Q: What does BEEF-vdW give for HfMoCN (Pmn2₁)?
A: The density of states within about 0.2 eV of the Fermi level is 0.553 states/eV per atom.

Q: What does r2SCAN give for Sc₂HfAl (P4/mmm)?
A: The shear modulus is 50.2 GPa, the Young's modulus is 125 GPa, the Poisson ratio is 0.25, the density is 5.74 g/cm³, the hydrostatic bulk modulus is 82.2 GPa and the universal anisotropy index is 3.2.

Q: What does r2SCAN give for Rh2Pt5Cu2 (C2/m)?
A: The field gradient Vzz (Rh) is -1.55 ×10²¹ V/m², the field gradient's asymmetry (Rh) is 0.45, the field gradient Vzz (Cu) is 1.51 ×10²¹ V/m², the field gradient's asymmetry (Cu) is 0.10, the quadrupole coupling size (Cu) is 8.02 MHz and the highest NQR line (Cu) is 4.02 MHz.

Q: What does r2SCAN+U give for fresnoite-type Rb₂V₃O₈?
A: The elastic constant (C11) is 117 GPa, the elastic constant (C12) is 57.3 GPa, the elastic constant (C13) is 22.0 GPa, the elastic constant (C33) is 32.8 GPa, the elastic constant (C44) is 13.8 GPa and the elastic constant (C66) is 39.2 GPa.

Q: What does HSE06 give for Gd(SO₄)(OH) (P2₁/c)?
A: The calculated band gap is 7.49 eV.

Q: What does r2SCAN give for Mg₂Pd₉Sn (I4mm)?
A: The volume is 15.5 Å³ per atom.

Q: What does r2SCAN+U give for tetragonal RbCrF₃ perovskite (I4/mcm)?
A: The energy above hull is 34 meV/atom and the density is 4.21 g/cm³.

Q: What does r2SCAN+U give for alpha-Li₃Fe₂(PO₄)₃?
A: The formation energy is -2.39 eV per atom.